{"formula": "NiAs-type ScTe", "xc": "r²SCAN", "polarization contrast in reflectance at 555 nm [points]": 3}